Simulation summary

Compound  Symmetry  Method  Result
C₁₀H₁₈  P2₁/c  rVV10  volume of the conventional unit cell (56 atoms) 405.0 Å³
InFe₅  Cmmm  PBEsol  volume of the conventional unit cell 149.9 Å³; number of formula units Z 2; volume per atom 12.49 Å³